Calculated properties

DFT (r2SCAN) run on La6Cu2Ag (space group Immm) finished: nearest neighbours (Cu–Cu) = 2.50 Å, nearest neighbours (La–Cu) = 2.91 Å, nearest neighbours (La–Ag) = 3.24 Å